Computed values

formula & symmetry & case & functional & remark & result \\
\hline
Ba4AsSe2I & P2/m, no. 10 & - & HSE06 & - & theoretical energy band gap 0.9 eV \\
VPt2 on GaN(000-1) & - & - & r2SCAN with HSE06 band edges & this method failed its lab check & ΦBn 0.63 eV; ΦBp 2.52 eV \\
InAlN2 & Pna21 & Mg on In's site & r2SCAN with HSE06 band edges & further charges may be stable & 300 K emission peak width (FWHM) for capture of a CBM electron by the 0 charge state 0.47 eV \\
ZnIn2SnP4 & I-42m, no. 121 & - & r2SCAN & - & elastic stiffness C11 103 GPa; elastic stiffness C12 53.6 GPa; elastic stiffness C13 54.2 GPa; elastic stiffness C33 106 GPa; elastic stiffness C44 50.7 GPa; elastic stiffness C66 50.2 GPa \\
Nb6Co7 mu phase & - & 10 GPa & PBEsol & - & density of states within about 0.4 eV of the Fermi energy 1.221 states/eV per atom; spin polarization P close to the Fermi level -0.88 %; largest atomic spin magnetic moment 0.284 μB \\
Tl2PmTbSe4 & P2/m, no. 10 & - & r2SCAN+rVV10 & - & Tl 6s electron count per atom (filled states) 1.9; band center ε_6s − E_VBM of occupied Tl states -4.92 eV; Tl 6p electron count per atom (filled states) 0.9; Pm 5d electron count per atom (filled states) 1.8; Tb 5d electron count per atom (filled states) 1.8; Se 4p electron count per atom (filled states) 4.6 \\
BeZn3S2Se2 & Cmm2, no. 35 & - & B3PW91 & - & theoretical energy band gap 3.6 eV \\
Na2Li3TlI6 & C2/m, no. 12 & - & r2SCAN+rVV10 & - & NN Li–I separation 2.94 Å; NN Na–I separation 3.20 Å; NN Tl–I separation 3.35 Å \\
MgPdCu4 & F-43m & - & r2SCAN & - & imaginary part of the dielectric constant due to interband transitions at 0.5 eV 99; imaginary part of the dielectric constant due to interband transitions at 0.75 eV 54; imaginary part of the dielectric constant due to interband transitions at 1 eV 31; imaginary part of the dielectric constant due to interband transitions at 1.25 eV 25; imaginary part of the dielectric constant due to interband transitions at 1.5 eV 17; imaginary part of the dielectric constant due to interband transitions at 2 eV 18 \\
CoSbS3 & C2/m & sheet, 2 layers & rev-vdW-DF2 & - & cleavage energy Ecl 0.4 J/m2 \\
carbon monoxide & Pnma, no. 62 & - & r2SCAN+rVV10 & - & electron effective mass 1.32 mₑ \\
Pb2Zr3S8 & C2/m & - & r2SCAN+rVV10 & - & theoretical lowest direct energy gap with spin–orbit effects 1.50 eV \\